Pd4NiAgSn2 (Pmmm) / r2SCAN / unit cell volume (Z = 1) 126.7 Å³ / volume per atom 15.84 Å³
MoAg (Cmmm) / MACE-MPA-0 (machine-learned potential) / unit cell volume (4 atoms) 66.21 Å³
Zr2TaCo3 (Cm) / EAM (force field) (remark: doubtful: it relaxed to a cell whose proportions differ from the given one's by over 8%) / volume of the unit cell 375.0 Å³ / number of formula units Z 4
L12 LuPt3 / MACE-MPA-0 (a learned potential that was trained on PBE), at its own relaxed structure and not DFT's / unit cell volume (4 atoms) 68.28 Å³ / volume per atom 17.07 Å³